[r2SCAN+rVV10] Ca6Se5S [C2/m, No. 12], (010) slab, outermost layer Ca2Se2, subsurface Ca2SeS, from the bulk band edges: surface electron affinity = 2.73 eV
[r2SCAN+rVV10] CsBaVS4 [Pnma, No. 62]: highest phonon frequency = 530 cm-1, highest longitudinal phonon frequency at gamma = 530 cm-1, mean phonon frequency = 189 cm-1, Debye temperature of the mean phonon frequency = 362 K, widest phonon gap = 190 cm-1, zero point energy = 35.1 meV/atom